Sc$_2$Ru$_3$Sn (space group Cmmm)
functional: DFT (r2SCAN)
absorptive part of the interband relative permittivity at 3 eV: 16
absorptive part of the interband relative permittivity at 5 eV: 13

Na$_2$Mg(SO$_4$)$_2$·16H$_2$O (space group P$\bar{1}$)
functional: r2SCAN + SOC
electronic band gap at the r2SCAN+SOC level: 5.98 eV